First-principles data

r2SCAN predicts that BaTa2F11 [Ibam] has a zz component of the Ba electric-field-gradient tensor in its principal axis system of -5.05 ×10²¹ V/m², a ηQ(Ba) of 0.93, a Ba NQCC (absolute value) of 28.8 MHz, a highest NQR transition frequency for Ba of 16.4 MHz, a zz component of the Ta electric-field-gradient tensor in its principal axis system of 26.8 ×10²¹ V/m² and a ηQ(Ta) of 0.78.
r2SCAN gives La3GeSi [Pmmn] a zz component of the Ge electric-field-gradient tensor in its principal axis system of -8.53 ×10²¹ V/m², a ηQ(Ge) of 0.49, a Ge NQCC (absolute value) of 40.4 MHz, a highest NQR transition frequency for Ge of 6.61 MHz, a zz component of the Si electric-field-gradient tensor in its principal axis system of -3.10 ×10²¹ V/m² and a ηQ(Si) of 0.75.
r2SCAN gives Zr2ZnGe [P2_1/m] a zz component of the Zn electric-field-gradient tensor in its principal axis system of 3.44 ×10²¹ V/m², a ηQ(Zn) of 0.56, a Zn NQCC (absolute value) of 10.1 MHz, a highest NQR transition frequency for Zn of 2.88 MHz, a zz component of the Ge electric-field-gradient tensor in its principal axis system of -1.89 ×10²¹ V/m² and a ηQ(Ge) of 0.76.
r2SCAN gives Y2PdPt3Ga4 [P-4m2] a zz component of the Y electric-field-gradient tensor in its principal axis system of 5.34 ×10²¹ V/m², a ηQ(Y) of 0.03, a zz component of the Pd electric-field-gradient tensor in its principal axis system of 3.30 ×10²¹ V/m², a ηQ(Pd) of 0.00, a Pd NQCC (absolute value) of 52.6 MHz and a highest NQR transition frequency for Pd of 15.8 MHz.
r²SCAN+rVV10 predicts that FrBaSb [Pnma] has a zz component of the Fr electric-field-gradient tensor in its principal axis system of 11.3 ×10²¹ V/m², a ηQ(Fr) of 0.80, a zz component of the Ba electric-field-gradient tensor in its principal axis system of 5.76 ×10²¹ V/m², a ηQ(Ba) of 0.34, a Ba NQCC (absolute value) of 32.9 MHz and a highest NQR transition frequency for Ba of 16.8 MHz.
r²SCAN+U+rVV10 predicts that KMnCrCl5 [C2/c] has a zz component of the K electric-field-gradient tensor in its principal axis system of 1.32 ×10²¹ V/m², a ηQ(K) of 0.69, a K NQCC (absolute value) of 1.92 MHz, a highest NQR transition frequency for K of 1.03 MHz, a zz component of the Mn electric-field-gradient tensor in its principal axis system of 2.53 ×10²¹ V/m² and a ηQ(Mn) of 0.83.
r2SCAN gives Ba3Ag2In9 [Immm] a zz component of the Ag electric-field-gradient tensor in its principal axis system of -1.56 ×10²¹ V/m² and a ηQ(Ag) of 0.32.
r2SCAN predicts that Hf3IrAl3Si2 [P-62m] has a zz component of the Hf electric-field-gradient tensor in its principal axis system of 10.8 ×10²¹ V/m², a Hf NQCC (absolute value) of 881 MHz, a highest NQR transition frequency for Hf of 188 MHz, a zz component of the Al electric-field-gradient tensor in its principal axis system of -2.09 ×10²¹ V/m² and a ηQ(Al) of 0.68.
r2SCAN gives GaSnTaO6 [P-31c] a zz component of the Ga electric-field-gradient tensor in its principal axis system of 0.85 ×10²¹ V/m², a ηQ(Ga) of 0.00, a Ga NQCC (absolute value) of 3.51 MHz, a highest NQR transition frequency for Ga of 1.75 MHz, a zz component of the Sn electric-field-gradient tensor in its principal axis system of -0.44 ×10²¹ V/m² and a ηQ(Sn) of 0.00.
r2SCAN gives SrBi2ZrO6 [R3] a zz component of the Sr electric-field-gradient tensor in its principal axis system of 7.33 ×10²¹ V/m², a ηQ(Sr) of 0.00, a Sr NQCC (absolute value) of 54.0 MHz, a highest NQR transition frequency for Sr of 9.00 MHz, a zz component of the Zr electric-field-gradient tensor in its principal axis system of 6.81 ×10²¹ V/m² and a ηQ(Zr) of 0.00.
r2SCAN predicts that CsTa3O6(SeO3)2 [P-3m1] has a zz component of the Cs electric-field-gradient tensor in its principal axis system of 3.29 ×10²¹ V/m², a ηQ(Cs) of 0.00, a Cs NQCC (absolute value) of 0.273 MHz, a highest NQR transition frequency for Cs of 0.058 MHz, a zz component of the Se electric-field-gradient tensor in its principal axis system of -33.9 ×10²¹ V/m² and a ηQ(Se) of 0.00.
r²SCAN+U+rVV10 gives NaAgCoBr4 [I-4] a zz component of the Co electric-field-gradient tensor in its principal axis system of 8.00 ×10²¹ V/m², a ηQ(Co) of 0.00, a Co NQCC (absolute value) of 81.3 MHz, a highest NQR transition frequency for Co of 17.4 MHz, a zz component of the Br electric-field-gradient tensor in its principal axis system of 13.8 ×10²¹ V/m² and a ηQ(Br) of 0.94.
r2SCAN gives NaEuCr2O8 [I-4m2] a zz component of the Na electric-field-gradient tensor in its principal axis system of 0.48 ×10²¹ V/m², a ηQ(Na) of 0.07, a Na NQCC (absolute value) of 1.21 MHz and a highest NQR transition frequency for Na of 0.608 MHz.
r2SCAN gives ordered Hf0.75Zr0.25 [Imm2] a zz component of the Zr electric-field-gradient tensor in its principal axis system of 4.20 ×10²¹ V/m², a ηQ(Zr) of 0.05, a Zr NQCC (absolute value) of 17.9 MHz and a highest NQR transition frequency for Zr of 5.36 MHz.
r2SCAN gives TiCuZnGa [Pmmm] a zz component of the Ti electric-field-gradient tensor in its principal axis system of 0.62 ×10²¹ V/m², a ηQ(Ti) of 0.73, a Ti NQCC (absolute value) of 3.70 MHz, a highest NQR transition frequency for Ti of 0.747 MHz, a zz component of the Cu electric-field-gradient tensor in its principal axis system of 1.70 ×10²¹ V/m² and a ηQ(Cu) of 0.52.
r2SCAN gives Zr5CuGe3 [P6_3/mcm] a zz component of the Cu electric-field-gradient tensor in its principal axis system of -1.53 ×10²¹ V/m², a ηQ(Cu) of 0.00, a Cu NQCC (absolute value) of 8.12 MHz, a highest NQR transition frequency for Cu of 4.06 MHz, a zz component of the Ge electric-field-gradient tensor in its principal axis system of 5.01 ×10²¹ V/m² and a ηQ(Ge) of 0.72.
r²SCAN+U gives CuFeAtO6 [P4_2nm] a zz component of the At electric-field-gradient tensor in its principal axis system of -7.77 ×10²¹ V/m² and a ηQ(At) of 0.91.
r2SCAN predicts that AcScIrO6 [P312] has a zz component of the O electric-field-gradient tensor in its principal axis system of 7.56 ×10²¹ V/m², a ηQ(O) of 0.23, an O NQCC (absolute value) of 4.68 MHz and a highest NQR transition frequency for O of 1.39 MHz.
r2SCAN gives MgCu2P2 [P-3m1] a zz component of the Mg electric-field-gradient tensor in its principal axis system of -0.06 ×10²¹ V/m², a ηQ(Mg) of 0.00, a Mg NQCC (absolute value) of 0.303 MHz, a highest NQR transition frequency for Mg of 0.091 MHz, a zz component of the Cu electric-field-gradient tensor in its principal axis system of 0.47 ×10²¹ V/m² and a ηQ(Cu) of 0.00.
r2SCAN gives Ag3SnSb [P2_1/m] a zz component of the Sn electric-field-gradient tensor in its principal axis system of 6.38 ×10²¹ V/m², a ηQ(Sn) of 0.55, a zz component of the Sb electric-field-gradient tensor in its principal axis system of 6.75 ×10²¹ V/m², a ηQ(Sb) of 0.63, a Sb NQCC (absolute value) of 88.7 MHz and a highest NQR transition frequency for Sb of 25.0 MHz.
r2SCAN gives Zr2Co2Zn3 [C2/m] a zz component of the Zr electric-field-gradient tensor in its principal axis system of 5.42 ×10²¹ V/m², a ηQ(Zr) of 0.16, a Zr NQCC (absolute value) of 23.1 MHz, a highest NQR transition frequency for Zr of 6.88 MHz, a zz component of the Co electric-field-gradient tensor in its principal axis system of 2.82 ×10²¹ V/m² and a ηQ(Co) of 0.10.
r2SCAN gives Y2Zr2S7 [Imm2] a zz component of the Y electric-field-gradient tensor in its principal axis system of 9.37 ×10²¹ V/m² and a ηQ(Y) of 0.72.
r²SCAN+rVV10 gives NaBaNbSe4 [P2_1/m] a zz component of the Na electric-field-gradient tensor in its principal axis system of 0.40 ×10²¹ V/m², a ηQ(Na) of 0.07, a Na NQCC (absolute value) of 1.01 MHz, a highest NQR transition frequency for Na of 0.506 MHz, a zz component of the Ba electric-field-gradient tensor in its principal axis system of -4.94 ×10²¹ V/m² and a ηQ(Ba) of 0.34.
r2SCAN gives Nb6InBi [Pm-3] a zz component of the Nb electric-field-gradient tensor in its principal axis system of -4.57 ×10²¹ V/m², a ηQ(Nb) of 0.69, a Nb NQCC (absolute value) of 35.4 MHz, a highest NQR transition frequency for Nb of 5.66 MHz, a zz component of the In electric-field-gradient tensor in its principal axis system of 0.00 ×10²¹ V/m² and a zz component of the Bi electric-field-gradient tensor in its principal axis system of 0.00 ×10²¹ V/m².
r²SCAN+rVV10 gives RbNa2Te2 [P2_1/m] a zz component of the Rb electric-field-gradient tensor in its principal axis system of 2.41 ×10²¹ V/m², a ηQ(Rb) of 0.41, a Rb NQCC (absolute value) of 7.78 MHz and a highest NQR transition frequency for Rb of 4.00 MHz.
r²SCAN+U gives Rb3Cd2NiF9 [P-3m1] a zz component of the Cd electric-field-gradient tensor in its principal axis system of -0.43 ×10²¹ V/m², a ηQ(Cd) of 0.03, a zz component of the Ni electric-field-gradient tensor in its principal axis system of 0.017 ×10²¹ V/m², a ηQ(Ni) of 0.09, a Ni NQCC (absolute value) of 0.068 MHz and a highest NQR transition frequency for Ni of 0.034 MHz.
r²SCAN+rVV10 gives MnGeOSe [P4/nmm] a zz component of the Mn electric-field-gradient tensor in its principal axis system of -2.94 ×10²¹ V/m², a ηQ(Mn) of 0.06, a Mn NQCC (absolute value) of 23.5 MHz, a highest NQR transition frequency for Mn of 7.04 MHz, a zz component of the Ge electric-field-gradient tensor in its principal axis system of -33.3 ×10²¹ V/m² and a ηQ(Ge) of 0.00.
r²SCAN+rVV10 predicts that Cd2ZnTe2Se [Cmc2_1] has a zz component of the Te electric-field-gradient tensor in its principal axis system of -1.51 ×10²¹ V/m², a ηQ(Te) of 0.53, a zz component of the Se electric-field-gradient tensor in its principal axis system of 3.03 ×10²¹ V/m² and a ηQ(Se) of 0.24.
r²SCAN+rVV10 predicts that Fr2RbBiCl6 [P2_1/c] has a zz component of the Fr electric-field-gradient tensor in its principal axis system of 6.80 ×10²¹ V/m², a ηQ(Fr) of 0.92, a zz component of the Rb electric-field-gradient tensor in its principal axis system of -1.08 ×10²¹ V/m², a ηQ(Rb) of 0.78, a Rb NQCC (absolute value) of 3.50 MHz and a highest NQR transition frequency for Rb of 1.92 MHz.
r²SCAN+rVV10 gives BaSr2Ir [Cm] a zz component of the Ba electric-field-gradient tensor in its principal axis system of 2.07 ×10²¹ V/m², a Ba NQCC (absolute value) of 11.8 MHz and a highest NQR transition frequency for Ba of 6.00 MHz.
r²SCAN+rVV10 gives La8As3TeSe4 [R-3m] a zz component of the As electric-field-gradient tensor in its principal axis system of -0.90 ×10²¹ V/m², a ηQ(As) of 0.34, an As NQCC (absolute value) of 6.80 MHz, a highest NQR transition frequency for As of 3.46 MHz, a zz component of the Te electric-field-gradient tensor in its principal axis system of 1.69 ×10²¹ V/m² and a ηQ(Te) of 0.00.
r²SCAN+rVV10 gives CsGaZrBr6 [P-31c] a zz component of the Br electric-field-gradient tensor in its principal axis system of 11.4 ×10²¹ V/m², a ηQ(Br) of 0.86, a Br NQCC (absolute value) of 84.8 MHz and a highest NQR transition frequency for Br of 47.3 MHz.